Calculated properties

At the r2SCAN level, the (100) surface of MnZn2 (Fd-3m) shows a surface energy γ of 1.47 J m-2.
According to r2SCAN, CsKMoOF₅ (Imm2, #44) (biaxial ε∥ = +2%, (010) plane) has a maximum spin magnetic moment on a single atom of 0.896 μ_B, a strain energy of 0.141 meV per atom and a mean biaxial stress (tension positive) of 0.351 GPa.
According to r2SCAN, ε-Ag₃Sn(001) surface (Pmmn, #59) (terminated by 2 Ag over AgSn) has a surface energy γ of 0.68 J m-2.
At the r2SCAN with HSE06 band edges level, Li on Mg's site in MgScGaO4 (Imma) (remark: further charges may be stable) shows a zero-phonon energy for electron capture at a centre of charge 0 of 3.43 eV, a Franck–Condon shift for electron capture at charge 0 of 1.22 eV, an average vibrational quantum for electron capture by a centre of charge 0 of 56 meV, a lower-bound Huang-Rhys factor for capture of an electron by the defect with charge 0 of 21.8, a classical nonradiative multiphonon (NMP) barrier for electron capture in charge state 0 of 1.00 eV and an Eem (radiative e⁻ capture, initial charge 0) of 2.21 eV.